DFT results

PBE+U run on ZnFeGaO4 (space group Imma) finished: unit cell volume = 307.4 Å³, number of formula units Z = 4
r2SCAN run on Sc2Al3 (space group Fdd2) finished: unit cell volume (Z = 8) = 768.0 Å³, volume per atom = 19.20 Å³